trigonal PtAu (P-3m1, trigonal), neutral v_Pt, Pt-rich chemical potentials by r2SCAN → defect formation energy without geometry optimisation 1.15 eV
orthorhombic NbVP (Pnma, orthorhombic), neutral Va_Nb, Nb-rich chemical potentials by r2SCAN → defect formation energy without geometry optimisation 2.39 eV
τ-boride Ni20AlB14, neutral v_B, Wyckoff position 32f (0.19, 0.19, 0.19), in the B-rich limit by r2SCAN → defect formation energy without geometry optimisation 0.21 eV, variation of the total magnetic moment 0.0 μ_B
vysotskite (palladium monosulfide) (P42/m, tetragonal), neutral v_S, S-rich chemical potentials by r2SCAN → defect formation energy without geometry optimisation 2.84 eV, variation of the total magnetic moment 0.0 μ_B
rhombohedral Sc2InS (R-3m, rhombohedral), neutral v_In, In-rich chemical potentials by r2SCAN → defect formation energy without geometry optimisation 2.36 eV
monoclinic C20H12CuN2O4 (C2/c, monoclinic), neutral v_O, Wyckoff position 8f (0.09, 0.48, 0.22), in the O-rich limit by r2SCAN+rVV10 → defect formation energy without geometry optimisation 4.65 eV
cubic Bi3Ru3O11 (Pn-3, cubic), neutral v_O, 8e site (0.15, 0.15, 0.15), under O-rich conditions by r2SCAN → defect formation energy without geometry optimisation 3.64 eV
sulvanite copper niobium selenide (P-43m, cubic), neutral v_Nb, Nb-rich chemical potentials by r2SCAN → defect formation energy without geometry optimisation 6.18 eV, variation of the total magnetic moment 1 μ_B
cubic Ti7MoN8 (Fm-3m, cubic), neutral v_Mo, Mo-rich chemical potentials by r2SCAN (remark: Another defect let the crystal relax to a form that is 3 meV per atom lower, so the crystal may be unstable, though in a metal so small a gain may come from the sampling of k-points) → defect formation energy without geometry optimisation 0.26 eV, variation of the total magnetic moment 0.0 μ_B
rhombohedral CoSc7Br12 (R-3, rhombohedral), neutral v_Sc, 3b site (0, 0, 0.5), under Sc-rich conditions by r2SCAN+rVV10 → defect formation energy without geometry optimisation 2.75 eV, variation of the total magnetic moment 3 μ_B
fingerite (Cu11V6O26), neutral Va_V, Wyckoff position 2i (0.43, 0.09, 0.25), V-rich limit by r2SCAN → defect formation energy without geometry optimisation 15.11 eV, variation of the total magnetic moment 3 μ_B
cubic Fr2TlInF6 (Fm-3m, cubic), neutral v_F, F-rich chemical potentials by r2SCAN → defect formation energy without geometry optimisation 5.47 eV, variation of the total magnetic moment 1 μ_B